r2SCAN with HSE06 band edges gives a vanadium-on-Cu substitution in CuAu-ordered CuInS2 (remark: further charges may be stable) a FWHM at 300 K of the luminescence from hole capture by a centre of charge +1 of 0.30 eV.

PBEsol predicts that Ta3Ti3N4 (P4mm) has a lowest optical-branch frequency at the BZ center (negative for an imaginary mode) of 68.48 1/cm, a phonon-induced electrical resistivity parallel to the basal plane at 300 K of 27.49 uOhm cm, a c-axis resistivity due to electron-phonon scattering at 300 K of 232.0 uOhm cm, an electron-phonon coupling strength λ of 0.523 and a mean free path of electrons at 300 K of 3.301 nm.

PBEsol+DMFT predicts that TaFePt2 (P4/mmm) has a maximum long-time d-shell magnetic moment in the paramagnetic phase of 0.821 μ_B and a largest instantaneous d-electron local moment of 1.932 μ_B.

r2SCAN+rVV10 predicts that K4SrBr6 (R-3c) has a ΔEf of -2.07 eV per atom.

r2SCAN gives La4CO3 (Cmmm) a La 5d PDOS at EF (states/eV/La atom) of 0.49, a La 4f PDOS at EF (states/eV/La atom) of 0.092, a C 2p PDOS at EF (states/eV/C atom) of 0.10 and an O 2p PDOS at EF (states/eV/O atom) of 0.039.

r2SCAN predicts that Zr4In5Ga2 (P2/m) has a 4d-projected electron count per Zr site in the occupied bands of 3.2, a Zr 4d-band center vs. EF (occupied states) of -2.08 eV, a 5s-projected electron count per In site in the occupied bands of 1.0, an In 5s-band center vs. EF (occupied states) of -6.23 eV, a 5p-projected electron count per In site in the occupied bands of 2.1 and an In 5p-band center vs. EF (occupied states) of -3.23 eV.

r2SCAN gives CaPd3O6 (Cmmm) a formation energy relative to the convex hull of 0.0 meV per atom, an atomization energy per atom of 4.30 eV per atom and a theoretical density of 6.50 g/cm3.

PBEsol gives Ru2Be3Ge (P4/mmm) a shear modulus G of 74 GPa and a Young's modulus of 196 GPa.

r2SCAN predicts that La6In5Sb (Immm) has an elastic constant C11 of 81.7 GPa, an elastic constant C12 of 50.5 GPa, an elastic constant C13 of 19.0 GPa, an elastic constant C22 of 76.1 GPa, an elastic constant C23 of 44.6 GPa and an elastic constant C33 of 77.0 GPa.

HSE06+D3 gives ZrSiO4 (I4_1/amd) a theoretical band-gap energy of 6.60 eV. Measurements on ZrSiO4 (I41/amd) find a band gap of 6.5 eV (body-centred tetragonal, approximate experimental value).

r2SCAN gives Hf3Zr2N4 (C2/m) (-1.2% biaxial strain parallel to (001)) an electronic DOS in a window of about ±0.2 eV centered on the Fermi energy of 0.321 states/eV per atom, a ΔE vs. the undeformed cell of 5.717 meV per atom and a mean in-plane normal stress in the tension-positive convention of -5.845 GPa.

r2SCAN gives CaPd2Zn (R-3m) a Ca 3d PDOS at EF (states/eV/Ca atom) of 0.27, a Pd 4d PDOS at EF (states/eV/Pd atom) of 0.15 and a Zn 3d PDOS at EF (states/eV/Zn atom) of 0.010.

r2SCAN predicts that FeSbSe (P2_1/c) has a square root of the a-axis mean-square displacement of Fe at 298 K of 0.057 Å, a root-mean-square displacement of iron atoms along b at 298 K of 0.057 Å, an rms thermal displacement of Fe atoms parallel to c at 298 K of 0.057 Å, a square root of the a-axis mean-square displacement of Sb at 298 K of 0.064 Å, a root-mean-square displacement of antimony atoms along b at 298 K of 0.062 Å and an rms thermal displacement of Sb atoms parallel to c at 298 K of 0.064 Å.

MEAM (force field) gives CsCl-type NiMn (uniaxial [111] strain of +3%) a lowest optical-branch frequency at the BZ center (negative for an imaginary mode) of 282.2 1/cm.

r2SCAN + SOC gives free holes in LiSmCu2P2 (P-3m1) (remark: The undoped crystal's own electrons and holes change the coefficient by 10 μV/K or more up to 10²¹ per cm³ at 300 K, up to 10²¹ at 600 K and up to 10²¹ at 900 K, and the second set's often at heavier doping and lower temperature too. Those values, of which some even have their sign reversed, hang on the overlap, and on giving electrons and holes the same relaxation time. r2SCAN can close a real gap. In the DFT code and without spin-orbit coupling, HSE06 gives these bands no gap) a 300 K Seebeck coefficient when doped to 1e+18 carriers per cubic centimeter of -4 uV/K, a 300 K Seebeck coefficient when doped to 1e+19 carriers per cubic centimeter of -4 uV/K, a 300 K Seebeck coefficient when doped to 1e+20 carriers per cubic centimeter of -3 uV/K and a 300 K Seebeck coefficient when doped to 1e+21 carriers per cubic centimeter of 12 uV/K.

r2SCAN predicts that BaZn2Ge2 (I4/mmm) has a magnitude of CQ(Zn) of 6.73 MHz, a highest Zn NQR frequency of 2.02 MHz, an EFG tensor eigenvalue Vzz for Ge of -12.9 ×10²¹ V/m², a (Vxx − Vyy)/Vzz at the Ge site of 0.00, a magnitude of CQ(Ge) of 61.3 MHz and a highest Ge NQR frequency of 10.2 MHz.